DFT results

formula  functional  remark  electron barrier [eV]  hole barrier [eV]
P6_3/mmc Zr(10-10)/Pmn2_1 Cu2HgSiSe4(010) interface, coincidence cell 2  r²SCAN+rVV10 with HSE06 band edges  this method failed a lab check: a barrier's change between two metals on one substrate  0.399  0.641
NbSi2/InP(110)  r²SCAN with HSE06 band edges  this method failed a lab check: a barrier's change between two contacts on one III–V crystal; this method failed a lab check: a barrier's change between two nitrides or other such compounds on Si or Ge  0.412  0.924